Simulation summary

Formula & Space group & Theory & Result \\
\hline
Bi$_4$Se$_3$ & R$\bar{3}$m & GFN1-xTB (tight binding) & cell volume (hexagonal axes, Z = 6) 1164 Å³ \\
Ti5P3H & P63/mcm & DFT-r2SCAN & cell volume (Z = 2) 230.4 Å³; volume per atom 12.80 Å³ \\